{"compound": "Zr2Cu2P3", "space_group": "P-1", "system": "neutral P interstitial, 28-atom cell", "method": "MS-PBEl", "density of states within about 0.4 eV of the Fermi level [states/eV per atom]": 0.335}
{"compound": "LiPd2Al4", "space_group": "R-3m", "method": "r2SCAN meta-GGA", "mean Bader charge (Li) [e]": 0.84, "mean Bader charge (Pd) [e]": -3.47, "mean Bader charge (Al) [e]": 1.53}
{"compound": "LaCoInGaBi", "space_group": "Pmmm", "system": "1:1 superlattice", "method": "PET-OMat-S (machine-learned potential)", "energy of formation [eV per atom]": -0.40}
{"compound": "amorphous Mg39Al37Hf24 oxide", "method": "r2SCAN+rVV10", "remark": "a learned potential made the glass; this method failed its lab check; its conductivities tend to be low", "Allen-Feldman thermal conductivity at 300 K [W/(m K)]": 1.05, "thermal diffusivity at 300 K [mm²/s]": 0.409}